Calculated properties

Cd₇ZnTe₈ (space group F4̄3m), Al_Zn / HSE06 hybrid DFT (remark: further charges may be stable) / (0/+1) CTL above the VBM: 1.59 eV / (0/+1) CTL below the CBM: 0.01 eV
a-Zr₂Al₂O₇, C_Al, avg. over sites / HSE06 hybrid DFT (remark: this method failed its lab check; a learned potential made the glass) / (0/+1) CTL above the VBM: 4.54 eV / (0/+1) CTL below the CBM: 0.74 eV / (−1/0) CTL above the VBM: 3.13 eV / (−1/0) CTL below the CBM: 2.14 eV / (−1/+1) CTL above the VBM: 3.83 eV / (−1/+1) CTL below the CBM: 1.44 eV
NaAu(IO₃)₄ (space group P1), F_O, 1a position with (x, y, z) = (0.85, 0.34, 0.55) / HSE06 hybrid DFT / (0/+1) CTL above the VBM: 2.51 eV / (0/+1) CTL below the CBM: 1.09 eV / (−1/0) CTL above the VBM: 2.99 eV / (−1/0) CTL below the CBM: 0.60 eV
RbZr₂(PO₄)₃ (space group R3̄c), Zrᵢ / r²SCAN with HSE06 band edges (remark: further charges may be stable) / (+3/+4) CTL above the VBM: 2.88 eV / (+3/+4) CTL below the CBM: 3.45 eV / (+1/+3) CTL above the VBM: 4.09 eV / (+1/+3) CTL below the CBM: 2.23 eV / (0/+1) CTL above the VBM: 6.11 eV / (0/+1) CTL below the CBM: 0.21 eV
BaAlNbO5 (space group C2/c), interstitial H / r²SCAN with HSE06 band edges / (0/+1) CTL above the VBM: 3.78 eV / (0/+1) CTL below the CBM: 0.70 eV
beta-Ga₂O₃, (Li_Ga + Li_Ga) complex / PBE0 (remark: the host may rearrange around Li_Ga–Li_Ga(+2); the host may rearrange around Li_Ga–Li_Ga(+1)) / (+1/+2) CTL above the VBM: 1.19 eV
Al4B6O15 (space group R3), B on Al's site, site 3a at 0 0 0 / r²SCAN with HSE06 band edges / (0/+1) CTL above the VBM: 1.74 eV / (0/+1) CTL below the CBM: 6.02 eV / (−1/0) CTL above the VBM: 5.92 eV / (−1/0) CTL below the CBM: 1.84 eV / (−2/−1) CTL above the VBM: 6.67 eV / (−2/−1) CTL below the CBM: 1.10 eV
Cu₂CdGeTe₃S (space group Cm), Hᵢ / r²SCAN+rVV10 with HSE06 band edges (remark: further charges may be stable) / (−1/+1) CTL above the VBM: 0.72 eV / (−1/+1) CTL below the CBM: 0.04 eV
monoclinic ZrO2 (space group P21/c), Si on Zr's site / DD-RSH-CAM (remark: further charges may be stable) / (0/+2) CTL above the VBM: 2.09 eV / (0/+2) CTL below the CBM: 4.19 eV / (−1/0) CTL above the VBM: 5.10 eV / (−1/0) CTL below the CBM: 1.17 eV
Cu₂MgSiTeSe₃ (space group Cm), Hᵢ / r²SCAN with HSE06 band edges / (−1/+1) CTL above the VBM: 0.63 eV / (−1/+1) CTL below the CBM: 1.15 eV
Ag₂InAlSe₄ (space group I4̄), V_Se / HSE06 hybrid DFT / (0/+2) CTL above the VBM: 0.65 eV / (0/+2) CTL below the CBM: 0.96 eV
Ag2SnSe3 (space group Imm2), Sr on Ag's site / HSE06 hybrid DFT / (0/+1) CTL above the VBM: 0.05 eV / (0/+1) CTL below the CBM: 0.06 eV
Sr₃Ga₂P₄ (space group C2/c), Li_Sr, 4e (0, 0.1, 0.25) / r²SCAN with HSE06 band edges / (−1/+1) CTL above the VBM: 0.31 eV / (−1/+1) CTL below the CBM: 1.46 eV
a-GeO₂, Agᵢ, avg. over sites / HSE06 hybrid DFT (remark: this method failed its lab check; a learned potential made the glass) / (+1/+2) CTL above the VBM: 0.02 eV / (+1/+2) CTL below the CBM: 5.20 eV / (0/+1) CTL above the VBM: 4.72 eV / (0/+1) CTL below the CBM: 0.50 eV / (−1/0) CTL above the VBM: 3.89 eV / (−1/0) CTL below the CBM: 1.33 eV
Dy₃AgGeS₇ (space group P6₃), V_Dy / HSE06 hybrid DFT (remark: 4f levels left out) / (−3/−1) CTL above the VBM: 1.06 eV / (−3/−1) CTL below the CBM: 1.86 eV
Sn₃O₄ (space group P4₂/mbc), Hᵢ / HSE06 hybrid DFT / (−1/+1) CTL above the VBM: 1.75 eV / (−1/+1) CTL below the CBM: 0.61 eV